Within r2SCAN+rVV10, CdAl30SiSb32 (P-42m) is found to have an α_V/3 at 300 K (r2SCAN, full QHA) of 4.4 ×10⁻⁶ K⁻¹ and a percentage of the positive CTE contribution offset by negative-Grüneisen modes at 300 K (r2SCAN+vdW) of 32 %.